{"formula": "FrCmCl4", "sg": "P-1", "xc": "r2SCAN+rVV10", "√⟨u²⟩ per Cartesian component for Fr at 298 K [Å]": 0.167, "Cm RMS displacement per Cartesian direction at 298 K [Å]": 0.126, "√⟨u²⟩ per Cartesian component for Cl at 298 K [Å]": 0.155}
{"formula": "RbSmO2", "sg": "R-3m", "xc": "r²SCAN", "√⟨u²⟩ per Cartesian component for Rb at 298 K [Å]": 0.112, "√⟨u²⟩ per Cartesian component for Sm at 298 K [Å]": 0.071, "√⟨u²⟩ per Cartesian component for O at 298 K [Å]": 0.085}
{"formula": "ZnO", "sg": "R3m", "xc": "r²SCAN", "√⟨u²⟩ per Cartesian component for Zn at 298 K [Å]": 0.088, "√⟨u²⟩ per Cartesian component for O at 298 K [Å]": 0.085}
{"formula": "Br6HfV", "sg": "P-31m", "xc": "r2SCAN+U+rVV10", "√⟨u²⟩ per Cartesian component for Hf at 298 K [Å]": 0.132, "√⟨u²⟩ per Cartesian component for V at 298 K [Å]": 0.135, "√⟨u²⟩ per Cartesian component for Br at 298 K [Å]": 0.156}
{"formula": "L12 NbRu3", "xc": "r²SCAN", "√⟨u²⟩ per Cartesian component for Nb at 298 K [Å]": 0.069, "√⟨u²⟩ per Cartesian component for Ru at 298 K [Å]": 0.062}
{"formula": "Mg3O6Ru", "sg": "R-3", "xc": "r²SCAN", "√⟨u²⟩ per Cartesian component for Mg at 298 K [Å]": 0.081, "√⟨u²⟩ per Cartesian component for Ru at 298 K [Å]": 0.062, "√⟨u²⟩ per Cartesian component for O at 298 K [Å]": 0.082}
{"formula": "CaO3", "sg": "Aea2", "xc": "r²SCAN", "√⟨u²⟩ per Cartesian component for Ca at 298 K [Å]": 0.099, "√⟨u²⟩ per Cartesian component for O at 298 K [Å]": 0.112}
{"formula": "Sr6CdZr(BO3)6", "sg": "R-3", "xc": "r²SCAN", "√⟨u²⟩ per Cartesian component for Sr at 298 K [Å]": 0.092, "√⟨u²⟩ per Cartesian component for Cd at 298 K [Å]": 0.085, "√⟨u²⟩ per Cartesian component for Zr at 298 K [Å]": 0.069, "√⟨u²⟩ per Cartesian component for B at 298 K [Å]": 0.082, "√⟨u²⟩ per Cartesian component for O at 298 K [Å]": 0.099}
{"formula": "CuHfMnS4", "sg": "Imma", "xc": "r²SCAN", "√⟨u²⟩ per Cartesian component for Cu at 298 K [Å]": 0.107, "√⟨u²⟩ per Cartesian component for Mn at 298 K [Å]": 0.096, "√⟨u²⟩ per Cartesian component for Hf at 298 K [Å]": 0.096, "√⟨u²⟩ per Cartesian component for S at 298 K [Å]": 0.091}
{"formula": "HfO4Zr", "sg": "Cmmm", "xc": "r²SCAN", "√⟨u²⟩ per Cartesian component for Hf at 298 K [Å]": 0.060, "√⟨u²⟩ per Cartesian component for Zr at 298 K [Å]": 0.062, "√⟨u²⟩ per Cartesian component for O at 298 K [Å]": 0.075}
{"formula": "MgInCrO4", "sg": "P4122", "xc": "r2SCAN+U", "√⟨u²⟩ per Cartesian component for Mg at 298 K [Å]": 0.071, "√⟨u²⟩ per Cartesian component for In at 298 K [Å]": 0.065, "√⟨u²⟩ per Cartesian component for Cr at 298 K [Å]": 0.058, "√⟨u²⟩ per Cartesian component for O at 298 K [Å]": 0.072}
{"formula": "AsMnO4", "sg": "P21/c", "xc": "r2SCAN+U", "√⟨u²⟩ per Cartesian component for Mn at 298 K [Å]": 0.083, "√⟨u²⟩ per Cartesian component for As at 298 K [Å]": 0.068, "√⟨u²⟩ per Cartesian component for O at 298 K [Å]": 0.091}
{"formula": "AsMgMnO6", "sg": "P-31c", "xc": "r2SCAN+U", "√⟨u²⟩ per Cartesian component for Mg at 298 K [Å]": 0.079, "√⟨u²⟩ per Cartesian component for Mn at 298 K [Å]": 0.062, "√⟨u²⟩ per Cartesian component for As at 298 K [Å]": 0.064, "√⟨u²⟩ per Cartesian component for O at 298 K [Å]": 0.075}
{"formula": "WSb2O6", "sg": "P21", "xc": "r²SCAN", "√⟨u²⟩ per Cartesian component for W at 298 K [Å]": 0.071, "√⟨u²⟩ per Cartesian component for Sb at 298 K [Å]": 0.093, "√⟨u²⟩ per Cartesian component for O at 298 K [Å]": 0.100}
{"formula": "GeLiSm", "sg": "P-62m", "xc": "r²SCAN", "√⟨u²⟩ per Cartesian component for Li at 298 K [Å]": 0.117, "√⟨u²⟩ per Cartesian component for Sm at 298 K [Å]": 0.085, "√⟨u²⟩ per Cartesian component for Ge at 298 K [Å]": 0.086}
{"formula": "AlAs3Sr3", "sg": "Cmce", "xc": "r2SCAN+rVV10", "√⟨u²⟩ per Cartesian component for Sr at 298 K [Å]": 0.106, "√⟨u²⟩ per Cartesian component for Al at 298 K [Å]": 0.094, "√⟨u²⟩ per Cartesian component for As at 298 K [Å]": 0.100}
{"formula": "H3N", "sg": "P213", "xc": "r2SCAN+rVV10", "√⟨u²⟩ per Cartesian component for N at 298 K [Å]": 0.186, "√⟨u²⟩ per Cartesian component for H at 298 K [Å]": 0.245}
{"formula": "Na3TlO2", "sg": "Pnma", "xc": "r²SCAN", "√⟨u²⟩ per Cartesian component for Na at 298 K [Å]": 0.120, "√⟨u²⟩ per Cartesian component for Tl at 298 K [Å]": 0.096, "√⟨u²⟩ per Cartesian component for O at 298 K [Å]": 0.106}
{"formula": "post-aragonite BaCO3", "xc": "r²SCAN", "√⟨u²⟩ per Cartesian component for Ba at 298 K [Å]": 0.102, "√⟨u²⟩ per Cartesian component for C at 298 K [Å]": 0.097, "√⟨u²⟩ per Cartesian component for O at 298 K [Å]": 0.122}
{"formula": "Sn3Sr5", "sg": "I4/mcm", "xc": "r²SCAN", "√⟨u²⟩ per Cartesian component for Sr at 298 K [Å]": 0.131, "√⟨u²⟩ per Cartesian component for Sn at 298 K [Å]": 0.114}
{"formula": "N2S3Sm4", "sg": "C2/m", "xc": "r²SCAN", "√⟨u²⟩ per Cartesian component for Sm at 298 K [Å]": 0.074, "√⟨u²⟩ per Cartesian component for N at 298 K [Å]": 0.081, "√⟨u²⟩ per Cartesian component for S at 298 K [Å]": 0.090}
{"formula": "quadruple perovskite Cu3Fe4GdO12", "xc": "r2SCAN+U", "√⟨u²⟩ per Cartesian component for Gd at 298 K [Å]": 0.076, "√⟨u²⟩ per Cartesian component for Cu at 298 K [Å]": 0.060, "√⟨u²⟩ per Cartesian component for Fe at 298 K [Å]": 0.062, "√⟨u²⟩ per Cartesian component for O at 298 K [Å]": 0.073}
{"formula": "As2BaO8Ru", "sg": "P-3", "xc": "r²SCAN", "√⟨u²⟩ per Cartesian component for Ba at 298 K [Å]": 0.117, "√⟨u²⟩ per Cartesian component for Ru at 298 K [Å]": 0.077, "√⟨u²⟩ per Cartesian component for As at 298 K [Å]": 0.085, "√⟨u²⟩ per Cartesian component for O at 298 K [Å]": 0.124}
{"formula": "O4Rb3Ta", "sg": "Pnma", "xc": "r²SCAN", "√⟨u²⟩ per Cartesian component for Rb at 298 K [Å]": 0.152, "√⟨u²⟩ per Cartesian component for Ta at 298 K [Å]": 0.115, "√⟨u²⟩ per Cartesian component for O at 298 K [Å]": 0.169}
{"formula": "CoSnO3", "sg": "R-3", "xc": "r2SCAN+U", "√⟨u²⟩ per Cartesian component for Co at 298 K [Å]": 0.071, "√⟨u²⟩ per Cartesian component for Sn at 298 K [Å]": 0.060, "√⟨u²⟩ per Cartesian component for O at 298 K [Å]": 0.074}
{"formula": "BaSe", "sg": "Pm-3m", "xc": "r2SCAN+rVV10", "√⟨u²⟩ per Cartesian component for Ba at 298 K [Å]": 0.138, "√⟨u²⟩ per Cartesian component for Se at 298 K [Å]": 0.108}
{"formula": "Bi6RuO12", "sg": "P-1", "xc": "r²SCAN", "√⟨u²⟩ per Cartesian component for Bi at 298 K [Å]": 0.090, "√⟨u²⟩ per Cartesian component for Ru at 298 K [Å]": 0.084, "√⟨u²⟩ per Cartesian component for O at 298 K [Å]": 0.115}
{"formula": "Be2SSe", "sg": "P-4m2", "xc": "r²SCAN", "√⟨u²⟩ per Cartesian component for Be at 298 K [Å]": 0.087, "√⟨u²⟩ per Cartesian component for Se at 298 K [Å]": 0.071, "√⟨u²⟩ per Cartesian component for S at 298 K [Å]": 0.073}
{"formula": "β-BMo", "sg": "Cmcm", "xc": "r²SCAN", "√⟨u²⟩ per Cartesian component for Mo at 298 K [Å]": 0.047, "√⟨u²⟩ per Cartesian component for B at 298 K [Å]": 0.062}
{"formula": "black dioptase (CuO3Si)", "xc": "r²SCAN", "√⟨u²⟩ per Cartesian component for Cu at 298 K [Å]": 0.082, "√⟨u²⟩ per Cartesian component for Si at 298 K [Å]": 0.073, "√⟨u²⟩ per Cartesian component for O at 298 K [Å]": 0.094}
{"formula": "MgCrO4", "sg": "C2/m", "xc": "r²SCAN", "√⟨u²⟩ per Cartesian component for Mg at 298 K [Å]": 0.082, "√⟨u²⟩ per Cartesian component for Cr at 298 K [Å]": 0.076, "√⟨u²⟩ per Cartesian component for O at 298 K [Å]": 0.124}
{"formula": "Al3Si2Y2", "sg": "C2/m", "xc": "r²SCAN", "√⟨u²⟩ per Cartesian component for Y at 298 K [Å]": 0.067, "√⟨u²⟩ per Cartesian component for Al at 298 K [Å]": 0.091, "√⟨u²⟩ per Cartesian component for Si at 298 K [Å]": 0.074}